First-principles data

PET-OMat-S (machine-learned potential) gives ZnNi5 [Cmmm] a unit cell volume (Z = 2) of 133.6 Å³ and a volume per atom of 11.14 Å³.
DFT (PBE) gives Al6WTi [C2/m] a unit-cell volume of 246.7 Å³, a number of atoms in the cell of 16 and a volume per atom of 15.42 Å³.
PET-OMat-S (machine-learned potential) gives ScOF [F-43m] a cell volume V of 132.3 Å³ and a number of formula units Z of 4.
rev-vdW-DF2 gives SnPbCO [P3m1] a unit cell volume of 76.90 Å³, a number of formula units Z of 1 and a volume per atom of 19.22 Å³.
DFT (r2SCAN) gives Cr4Mo2Ge3C3 [C2/c] a unit-cell volume (48 atoms) of 595.7 Å³ and a volume per atom of 12.41 Å³.
DFT (LDA) predicts that In2Cs3I5 [C2/m] has a unit-cell volume (20 atoms) of 920.6 Å³ and a volume per atom of 46.03 Å³.
DFT (r2SCAN) gives MgHf2 [I4/mmm] a conventional cell volume (Z = 2) of 136.0 Å³ and a volume per atom of 22.67 Å³.
DFT (r2SCAN) gives RuAl2 [Fddd] a volume of the unit cell (24 atoms) of 329.8 Å³.
Stillinger-Weber (force field) predicts that CdZn3Se4 [P-43m] has a volume of the unit cell of 191.2 Å³ and a number of atoms in the cell of 8.
PET-OMat-S (machine-learned potential) predicts that InAlNSb [R3m] (remark: doubtful: it relaxed to a cell whose proportions differ from the given one's by over 8%) has a unit cell volume (hexagonal axes, 24 atoms) of 485.1 Å³ and a volume per atom of 20.21 Å³.
DFT (PBE) gives NiAgF4 [P-1] a unit cell volume (Z = 3) of 251.5 Å³.
DFT (r2SCAN) predicts that CuYOS [R-3m] has a conventional cell volume (hexagonal axes, Z = 6) of 369.1 Å³.
DFT (r2SCAN) gives Pt2Ta2SiGe [Pm] a unit-cell volume (6 atoms) of 94.73 Å³.
hybrid DFT (HSE06) predicts that BiLi2SbS4 [Cm] has a cell volume of 350.4 Å³ and a number of atoms in the cell of 16.
r²SCAN+rVV10 gives C4H18B10N2 [C2/c] a volume of the conventional unit cell (136 atoms) of 1157 Å³.
PET-OMat-S (machine-learned potential) predicts that TlMnNi2 [Fm-3m] has a unit cell volume (Z = 4) of 229.1 Å³ and a volume per atom of 14.32 Å³.
rigid-ion Morse (force field) gives Ti2ZrSr3O9 [P-3m1] a volume of the conventional unit cell (Z = 1) of 191.9 Å³.
vdW-DF-C09 gives Al2TeSe [R3m] a unit cell volume (hexagonal axes) of 338.3 Å³ and a number of formula units Z of 3.
DFT (r2SCAN) gives GaNi3Ti3Si2 [P-62m] a cell volume (Z = 1) of 119.2 Å³ and a volume per atom of 13.24 Å³.
AM05 predicts that AgSbTe2 [Cmmm] has a unit cell volume (8 atoms) of 215.1 Å³.
r²SCAN0 gives Al9Si2O16(BO3) [Cm] a conventional cell volume of 642.3 Å³ and a number of atoms in the cell of 62.
HISS gives TaZr5Si4 [P4/m] a conventional cell volume of 179.7 Å³ and a number of atoms in the cell of 10.
SevenNet-l3i5 (machine-learned potential) predicts that Ti2SrBaO6 [Fm-3m] has a cell volume V of 508.6 Å³, a number of atoms in the cell of 40 and a volume per atom of 12.72 Å³.
r²SCAN+rVV10 gives Sn2As [P-3m1] a unit cell volume of 76.26 Å³ and a number of formula units Z of 1.